DFT results

MgB4 (Pnma) was studied in GGA-PBEsol, where its cell volume equals 176.7 Å³ and its number of formula units Z equals 4.
Within GGA-PBEsol, RbKLiTiOF5 (Imm2) is found to have a unit cell volume of 268.1 Å³ and a number of atoms in the cell of 20.
Al3C2N (R-3m) was studied in r²SCAN, where its unit cell volume (hexagonal axes) equals 377.3 Å³, its number of atoms in the cell equals 36 and its volume per atom equals 10.48 Å³.
Within GGA-PBEsol, CaPbMo2O8 (I-4) is found to have a cell volume of 330.6 Å³ and a number of formula units Z of 2.
Within PET-OMAD-S (machine-learned potential), K4HgP2 (R-3m) is found to have a unit cell volume (hexagonal axes, Z = 3) of 729.7 Å³.
CuInSe2 (P3m1) was studied in GGA-PBEsol, where its volume of the conventional unit cell equals 96.36 Å³, its number of atoms in the cell equals 4 and its volume per atom equals 24.09 Å³.
HgSc2O4 (Fd-3m) was studied in GGA-PBE, where its volume of the unit cell equals 766.1 Å³ and its number of atoms in the cell equals 56.
Within HSE, Cs2HgGeSe4 (I-42m) is found to have a unit cell volume (16 atoms) of 540.1 Å³ and a volume per atom of 33.76 Å³.
Ag3Zn3Ga2 (C2/m) was studied in r²SCAN, where its conventional cell volume (16 atoms) equals 260.8 Å³.
Within GGA-PBE, FeSi (Pm-3m) is found to have a cell volume V (Z = 1) of 21.00 Å³.
NiCuAs (P4/nmm) was studied in GAM, where its cell volume equals 82.40 Å³ and its number of formula units Z equals 2.
Within PET-MAD-S 1.6 (machine-learned potential), ZrHf2C2 (Immm) is found to have a unit cell volume of 151.8 Å³ and a number of formula units Z of 2.
InF (Pbcm) was studied in r²SCAN, where its volume of the conventional unit cell equals 159.3 Å³ and its number of formula units Z equals 4.
Within r²SCAN+SOC, ScZr4In (Cmmm) is found to have a unit cell volume of 276.1 Å³ and a number of formula units Z of 2.
Sn2SiTe3S (Cm) was studied in r²SCAN, where its unit cell volume (14 atoms) equals 509.2 Å³ and its volume per atom equals 36.37 Å³.
Within GGA-PBEsol, La2InN (Cmcm) is found to have a unit cell volume (Z = 4) of 375.2 Å³ and a volume per atom of 23.45 Å³.